Computed values

With r²SCAN, we obtain for cubic RuSn (Pm-3m) (remark: metallic, and in good metals electrons carry most of the heat) a B/G of 2.76, a speed of longitudinal sound waves of 5.08 km s⁻¹, a transverse elastic wave velocity v_t of 2.51 km s⁻¹, a Debye sound velocity v_D of 2.82 km s⁻¹, a θ_D of 329 K and a minimal lattice thermal conductivity (k_min) of 0.87 W m-1 K-1.

Calculations on triclinic LiLa2VO6 (P-1) with r²SCAN yield a B/G of 2.34, a speed of longitudinal sound waves of 5.63 km s⁻¹, a transverse elastic wave velocity v_t of 2.94 km s⁻¹, a Debye sound velocity v_D of 3.28 km s⁻¹, a θ_D of 406 K and a minimal lattice thermal conductivity (k_min) of 1.1 W m-1 K-1.

With r²SCAN+rVV10, we obtain for triclinic C26H46O4 (P-1) a B/G of 2.12, a speed of longitudinal sound waves of 4.40 km s⁻¹, a transverse elastic wave velocity v_t of 2.37 km s⁻¹, a Debye sound velocity v_D of 2.64 km s⁻¹, a θ_D of 398 K and a minimal lattice thermal conductivity (k_min) of 1.3 W m-1 K-1.

With r²SCAN, we obtain for monoclinic PdIrO4 (P2/m) (remark: metallic, and in good metals electrons carry most of the heat) a B/G of 2.13, a speed of longitudinal sound waves of 5.88 km s⁻¹, a transverse elastic wave velocity v_t of 3.16 km s⁻¹, a Debye sound velocity v_D of 3.53 km s⁻¹, a θ_D of 477 K and a minimal lattice thermal conductivity (k_min) of 1.4 W m-1 K-1.

Calculations on trigonal YCuSe2 (P3m1) with r²SCAN yield a B/G of 2.19, a speed of longitudinal sound waves of 4.42 km s⁻¹, a transverse elastic wave velocity v_t of 2.36 km s⁻¹, a Debye sound velocity v_D of 2.63 km s⁻¹, a θ_D of 275 K and a minimal lattice thermal conductivity (k_min) of 0.63 W m-1 K-1.

Calculations on tetragonal La5InGa4 (P4/mmm) with r²SCAN (remark: metallic, and in good metals electrons carry most of the heat) yield a B/G of 2.04, a speed of longitudinal sound waves of 3.74 km s⁻¹, a transverse elastic wave velocity v_t of 2.04 km s⁻¹, a Debye sound velocity v_D of 2.27 km s⁻¹, a θ_D of 224 K and a minimal lattice thermal conductivity (k_min) of 0.48 W m-1 K-1.

Calculations on LaCoSn2Bi (P4/mmm) with r²SCAN+rVV10 (remark: metallic, and in good metals electrons carry most of the heat) yield a B/G of 2.02, a speed of longitudinal sound waves of 3.81 km s⁻¹, a transverse elastic wave velocity v_t of 2.08 km s⁻¹, a Debye sound velocity v_D of 2.32 km s⁻¹, a θ_D of 236 K and a minimal lattice thermal conductivity (k_min) of 0.52 W m-1 K-1.

With r²SCAN, we obtain for rhombohedral YRhF6 (R-3) a B/G of 0.88, a speed of longitudinal sound waves of 3.18 km s⁻¹, a transverse elastic wave velocity v_t of 2.14 km s⁻¹, a Debye sound velocity v_D of 2.34 km s⁻¹, a θ_D of 285 K and a minimal lattice thermal conductivity (k_min) of 0.69 W m-1 K-1.